Simulation summary

We ran r²SCAN on CaCr2P2(1 0 3) surface (I4/mmm) (outermost layer Cr, subsurface P) and found that its moment within spheres of topmost atoms (Cr) is 3.16 μB.

We ran r²SCAN on Ga3Nb2Rh (P6_3/mmc) and found that its field gradient Vzz (Ga) is -6.02 ×10²¹ V/m², its field gradient's asymmetry (Ga) is 0.53, its quadrupole coupling size (Ga) is 24.9 MHz and its highest NQR line (Ga) is 13.0 MHz.

When Y2Pt4In3Ge (P-4m2) is calculated with r²SCAN, the electrons per atom (filled shells, Y 4d) is 1.9, the band centre from the Fermi level (filled shells, Y 4d) is -2.65 eV, the electrons per atom (filled shells, Pt 5d) is 9.0, the band centre from the Fermi level (filled shells, Pt 5d) is -3.43 eV, the electrons per atom (filled shells, In 5s) is 1.2 and the band centre from the Fermi level (filled shells, In 5s) is -6.40 eV.

We ran r2SCAN+U shifted to the HSE06 gap on CLiNiO7S (P2_1) and found that its refractive index at long wavelengths is 1.84, its electronic permittivity is 3.38, its refractive index at 589 nm is 2.30, its birefringence at long wavelengths is 0.519, its birefringence at 589 nm is 1.295 and its onset of direct absorption at 1 per μm is 2.14 eV.

We ran r²SCAN on AlAs4GaHgSi(1 0 2) surface (I-4) and found that its surface energy is 0.67 J/m².

We ran r2SCAN shifted to the HSE06 gap on rock-salt NaCl (Fm-3m) and found that its onset of direct absorption at 10 per μm is 7.19 eV, its direct absorption at 589 nm is 0.00 per μm and its efficiency of an ideal solar cell 0.5 μm thick by direct absorption is 0.0 %.

When K2O6TeZn2 (C2/m) is calculated with r²SCAN, the mean Bader charge (K) is 0.86 e, the mean Bader charge (Zn) is 1.34 e, the mean Bader charge (Te) is 3.35 e and the mean Bader charge (O) is -1.29 e.

We ran v2-sregTM on CaIr2Zr(1 1 0) surface (P4/mmm) (t_film = 4.5 Å) and found that its density of states within about 0.2 eV of the Fermi level is 0.591 states/eV per atom.